First-principles data

We ran DFT (r2SCAN) on orthorhombic ScTi₂P in Cmcm and found that its saturation magnetization is 0.25 T and its spin polarisation P(EF) is -17 %.
We ran DFT (r2SCAN) on Ti3FeIr2Ga2Al in Amm2 and found that its saturation magnetization is 0.16 T and its spin polarisation P(EF) is -7 %.
When monoclinic TlV₅Se₈ in Cm is calculated with DFT (r2SCAN), the saturation magnetization is 0.39 T.
When tetragonal Ti₄WAu₃ in P4/mmm is calculated with DFT (r2SCAN), the saturation magnetization is 0.24 T and the spin polarisation P(EF) is 23 %.